Task: estimate the GGA-PBEsol result for rhombohedral Ti2CN [#166].
Answer: resistivity at 300 K of a square wire 8 nm wide 23.4 μΩ cm

Q: What does GGA-PBEsol give for tetragonal PtPdMg2 [#123]?
A: The resistivity at 300 K of a square wire 8 nm wide is 10.7 μΩ cm.